Simulation summary

Calculations on electrons in CaMg2CrN4 (space group Pmn21) with HSE06 + SOC yield a Seebeck coefficient at 900 K (doping 1e+18 per cm³) of -820 μV/K, a Seebeck coefficient at 900 K (doping 1e+19 per cm³) of -622 μV/K, a Seebeck coefficient at 900 K (doping 1e+20 per cm³) of -423 μV/K and a Seebeck coefficient at 900 K (doping 1e+21 per cm³) of -226 μV/K. Calculations on electrons in the conduction band of Bi₁₂SnO₂₀ (space group I23, No. 197) with HSE06 + SOC yield a Seebeck coefficient at 900 K (doping 1e+18 per cm³) of -679 μV/K, a Seebeck coefficient at 900 K (doping 1e+19 per cm³) of -481 μV/K, a Seebeck coefficient at 900 K (doping 1e+20 per cm³) of -285 μV/K and a Seebeck coefficient at 900 K (doping 1e+21 per cm³) of -106 μV/K. With r2SCAN + SOC, we obtain for electrons in the conduction band of C₂₀H₁₂FeN₈Pt (space group P1̄, No. 2) (remark: The undoped crystal's own electrons and holes change the coefficient by 10 μV/K or more up to 10¹⁸ per cm³ at 900 K, and the second set's often at heavier doping and lower temperature too. Those values hang on the gap, and on giving electrons and holes the same relaxation time. r2SCAN usually makes a gap too narrow; The electrons are so heavy that they may hop rather than move in bands, which the calculation assumes) a Seebeck coefficient at 900 K (doping 1e+18 per cm³) of -675 μV/K, a Seebeck coefficient at 900 K (doping 1e+19 per cm³) of -546 μV/K, a Seebeck coefficient at 900 K (doping 1e+20 per cm³) of -348 μV/K and a Seebeck coefficient at 900 K (doping 1e+21 per cm³) of -136 μV/K. Calculations on electrons in HfW2O8 (space group P213) with HSE06 + SOC yield a Seebeck coefficient at 900 K (doping 1e+18 per cm³) of -778 μV/K, a Seebeck coefficient at 900 K (doping 1e+19 per cm³) of -579 μV/K, a Seebeck coefficient at 900 K (doping 1e+20 per cm³) of -380 μV/K and a Seebeck coefficient at 900 K (doping 1e+21 per cm³) of -176 μV/K. With r2SCAN + SOC, we obtain for hole-type charge carriers in rhombohedral AgBiSe₂ (remark: The undoped crystal's own electrons and holes change the coefficient by 10 μV/K or more up to 10¹⁸ per cm³ at 300 K, up to 10¹⁹ at 600 K and up to 10²⁰ at 900 K, and the second set's often at heavier doping and lower temperature too. Those values hang on the gap, and on giving electrons and holes the same relaxation time. r2SCAN usually makes a gap too narrow. HSE06 gives these bands a gap of 0.38 eV) a Seebeck coefficient at 900 K (doping 1e+18 per cm³) of 124 μV/K, a Seebeck coefficient at 900 K (doping 1e+19 per cm³) of 162 μV/K, a Seebeck coefficient at 900 K (doping 1e+20 per cm³) of 286 μV/K and a Seebeck coefficient at 900 K (doping 1e+21 per cm³) of 149 μV/K. With r2SCAN + SOC, we obtain for hole-type charge carriers in NbBr₄ (space group C2/m, No. 12) (remark: The undoped crystal's own electrons and holes change the coefficient by 10 μV/K or more up to 10¹⁸ per cm³ at 600 K and up to 10¹⁹ at 900 K, and the second set's often at heavier doping and lower temperature too. Those values, of which some even have their sign reversed, hang on the gap, and on giving electrons and holes the same relaxation time. r2SCAN usually makes a gap too narrow. HSE06 gives these bands a gap of 1.75 eV; The holes are so heavy that they may hop rather than move in bands, which the calculation assumes) a Seebeck coefficient at 900 K (doping 1e+18 per cm³) of -479 μV/K, a Seebeck coefficient at 900 K (doping 1e+19 per cm³) of 239 μV/K, a Seebeck coefficient at 900 K (doping 1e+20 per cm³) of 398 μV/K and a Seebeck coefficient at 900 K (doping 1e+21 per cm³) of 202 μV/K. With r2SCAN + SOC, we obtain for hole-type charge carriers in 2H-MoS₂ (remark: The undoped crystal's own electrons and holes change the coefficient by 10 μV/K or more up to 10¹⁸ per cm³ at 900 K, and the second set's often at heavier doping and lower temperature too. Those values hang on the gap, and on giving electrons and holes the same relaxation time. r2SCAN usually makes a gap too narrow. HSE06 gives these bands a gap of 1.46 eV) a Seebeck coefficient at 900 K (doping 1e+18 per cm³) of 461 μV/K, a Seebeck coefficient at 900 K (doping 1e+19 per cm³) of 401 μV/K, a Seebeck coefficient at 900 K (doping 1e+20 per cm³) of 213 μV/K and a Seebeck coefficient at 900 K (doping 1e+21 per cm³) of 75 μV/K. Calculations on holes in C6H6CaCl2N2O (space group Pc) with r2SCAN + SOC (remark: The holes are so heavy that they may hop rather than move in bands, which the calculation assumes) yield a Seebeck coefficient at 900 K (doping 1e+18 per cm³) of 846 μV/K, a Seebeck coefficient at 900 K (doping 1e+19 per cm³) of 648 μV/K, a Seebeck coefficient at 900 K (doping 1e+20 per cm³) of 450 μV/K and a Seebeck coefficient at 900 K (doping 1e+21 per cm³) of 253 μV/K. Calculations on hole-type charge carriers in Nb₂FePdSn₂ (space group I4̄2d, No. 122) with r2SCAN + SOC (remark: The undoped crystal's own electrons and holes change the coefficient by 10 μV/K or more up to 10¹⁹ per cm³ at 600 K and up to 10²⁰ at 900 K, and the second set's often at heavier doping and lower temperature too. Those values, of which some even have their sign reversed, hang on the gap, and on giving electrons and holes the same relaxation time. HSE06 gives these bands a gap of 0.81 eV) yield a Seebeck coefficient at 900 K (doping 1e+18 per cm³) of -66 μV/K, a Seebeck coefficient at 900 K (doping 1e+19 per cm³) of 131 μV/K, a Seebeck coefficient at 900 K (doping 1e+20 per cm³) of 388 μV/K and a Seebeck coefficient at 900 K (doping 1e+21 per cm³) of 214 μV/K. With HSE06 + SOC, we obtain for electrons in the conduction band of C₁₈H₂₄CdN₁₀O₆ (space group P1̄, No. 2) (remark: The electrons are so heavy that they may hop rather than move in bands, which the calculation assumes) a Seebeck coefficient at 900 K (doping 1e+18 per cm³) of -770 μV/K, a Seebeck coefficient at 900 K (doping 1e+19 per cm³) of -572 μV/K, a Seebeck coefficient at 900 K (doping 1e+20 per cm³) of -372 μV/K and a Seebeck coefficient at 900 K (doping 1e+21 per cm³) of -164 μV/K. With HSE06 + SOC, we obtain for holes in BiCuSnS4 (space group Imma) a Seebeck coefficient at 900 K (doping 1e+18 per cm³) of -112 μV/K, a Seebeck coefficient at 900 K (doping 1e+19 per cm³) of -49 μV/K, a Seebeck coefficient at 900 K (doping 1e+20 per cm³) of 274 μV/K and a Seebeck coefficient at 900 K (doping 1e+21 per cm³) of 151 μV/K. With HSE06 + SOC, we obtain for electrons in the conduction band of C₉H₉Br₂CuN₂ (space group C2/m, No. 12) (remark: The electrons are so heavy that they may hop rather than move in bands, which the calculation assumes) a Seebeck coefficient at 900 K (doping 1e+18 per cm³) of -606 μV/K, a Seebeck coefficient at 900 K (doping 1e+19 per cm³) of -572 μV/K, a Seebeck coefficient at 900 K (doping 1e+20 per cm³) of -377 μV/K and a Seebeck coefficient at 900 K (doping 1e+21 per cm³) of -172 μV/K. With HSE06 + SOC, we obtain for electrons in Y4N2Se2S (space group C2/m) a Seebeck coefficient at 900 K (doping 1e+18 per cm³) of -673 μV/K, a Seebeck coefficient at 900 K (doping 1e+19 per cm³) of -475 μV/K, a Seebeck coefficient at 900 K (doping 1e+20 per cm³) of -276 μV/K and a Seebeck coefficient at 900 K (doping 1e+21 per cm³) of -80 μV/K. With HSE06 + SOC, we obtain for electrons in LaScMoO6 (space group P312) a Seebeck coefficient at 900 K (doping 1e+18 per cm³) of -815 μV/K, a Seebeck coefficient at 900 K (doping 1e+19 per cm³) of -616 μV/K, a Seebeck coefficient at 900 K (doping 1e+20 per cm³) of -419 μV/K and a Seebeck coefficient at 900 K (doping 1e+21 per cm³) of -227 μV/K. Calculations on electrons in the conduction band of C₁₁H₁₆N₂O₆Zn (space group P1, No. 1) with r2SCAN + SOC (remark: The electrons are so heavy that they may hop rather than move in bands, which the calculation assumes) yield a Seebeck coefficient at 900 K (doping 1e+18 per cm³) of -759 μV/K, a Seebeck coefficient at 900 K (doping 1e+19 per cm³) of -560 μV/K, a Seebeck coefficient at 900 K (doping 1e+20 per cm³) of -361 μV/K and a Seebeck coefficient at 900 K (doping 1e+21 per cm³) of -152 μV/K. With r2SCAN + SOC, we obtain for hole-type charge carriers in HgBeSe₂ (space group I4̄2d, No. 122) a Seebeck coefficient at 900 K (doping 1e+18 per cm³) of 684 μV/K, a Seebeck coefficient at 900 K (doping 1e+19 per cm³) of 487 μV/K, a Seebeck coefficient at 900 K (doping 1e+20 per cm³) of 295 μV/K and a Seebeck coefficient at 900 K (doping 1e+21 per cm³) of 136 μV/K. With r2SCAN + SOC, we obtain for electrons in the conduction band of Cs₂TlBiF₆ (space group Fm3̄m, No. 225) a Seebeck coefficient at 900 K (doping 1e+18 per cm³) of -541 μV/K, a Seebeck coefficient at 900 K (doping 1e+19 per cm³) of -345 μV/K and a Seebeck coefficient at 900 K (doping 1e+20 per cm³) of -164 μV/K. With r2SCAN + SOC, we obtain for electrons in the conduction band of Ba₂SrBi₂ (space group Cmc2₁, No. 36) (remark: The undoped crystal's own electrons and holes change the coefficient by 10 μV/K or more up to 10¹⁸ per cm³ at 900 K, and the second set's often at heavier doping and lower temperature too. Those values hang on the gap, and on giving electrons and holes the same relaxation time. r2SCAN usually makes a gap too narrow. HSE06 gives these bands a gap of 0.88 eV) a Seebeck coefficient at 900 K (doping 1e+18 per cm³) of -421 μV/K, a Seebeck coefficient at 900 K (doping 1e+19 per cm³) of -344 μV/K, a Seebeck coefficient at 900 K (doping 1e+20 per cm³) of -172 μV/K and a Seebeck coefficient at 900 K (doping 1e+21 per cm³) of -74 μV/K. With HSE06 + SOC, we obtain for hole-type charge carriers in Ag₂CdSiSe₂S₂ (space group C2, No. 5) a Seebeck coefficient at 900 K (doping 1e+18 per cm³) of 723 μV/K, a Seebeck coefficient at 900 K (doping 1e+19 per cm³) of 525 μV/K, a Seebeck coefficient at 900 K (doping 1e+20 per cm³) of 329 μV/K and a Seebeck coefficient at 900 K (doping 1e+21 per cm³) of 152 μV/K. With HSE06 + SOC, we obtain for electrons in the conduction band of Hg₂TeO₃ (space group Pma2, No. 28) a Seebeck coefficient at 900 K (doping 1e+18 per cm³) of -654 μV/K, a Seebeck coefficient at 900 K (doping 1e+19 per cm³) of -457 μV/K, a Seebeck coefficient at 900 K (doping 1e+20 per cm³) of -264 μV/K and a Seebeck coefficient at 900 K (doping 1e+21 per cm³) of -110 μV/K. Calculations on electrons in the conduction band of DyPt₃B (space group P4mm, No. 99) with hybrid DFT (HSE06) yield a Seebeck coefficient at 900 K (doping 1e+18 per cm³) of 3 μV/K, a Seebeck coefficient at 900 K (doping 1e+19 per cm³) of 3 μV/K, a Seebeck coefficient at 900 K (doping 1e+20 per cm³) of 2 μV/K and a Seebeck coefficient at 900 K (doping 1e+21 per cm³) of -2 μV/K. Calculations on electrons in Nb2Ru3Si2 (space group R3m) with r2SCAN + SOC (remark: The undoped crystal's own electrons and holes change the coefficient by 10 μV/K or more up to 10¹⁸ per cm³ at 300 K, up to 10¹⁹ at 600 K and up to 10²⁰ at 900 K, and the second set's often at heavier doping and lower temperature too. Those values hang on the gap, and on giving electrons and holes the same relaxation time. HSE06 gives these bands a gap of 0.65 eV) yield a Seebeck coefficient at 900 K (doping 1e+18 per cm³) of -88 μV/K, a Seebeck coefficient at 900 K (doping 1e+19 per cm³) of -109 μV/K, a Seebeck coefficient at 900 K (doping 1e+20 per cm³) of -167 μV/K and a Seebeck coefficient at 900 K (doping 1e+21 per cm³) of -63 μV/K. Calculations on electrons in InP4N7 (space group Pmn21) with HSE06 + SOC yield a Seebeck coefficient at 900 K (doping 1e+18 per cm³) of -736 μV/K, a Seebeck coefficient at 900 K (doping 1e+19 per cm³) of -539 μV/K, a Seebeck coefficient at 900 K (doping 1e+20 per cm³) of -345 μV/K and a Seebeck coefficient at 900 K (doping 1e+21 per cm³) of -167 μV/K. With HSE06 + SOC, we obtain for electrons in the conduction band of Na₂Sn(OH)₆ (space group R3̄, No. 148) a Seebeck coefficient at 900 K (doping 1e+18 per cm³) of -535 μV/K, a Seebeck coefficient at 900 K (doping 1e+19 per cm³) of -338 μV/K and a Seebeck coefficient at 900 K (doping 1e+20 per cm³) of -156 μV/K.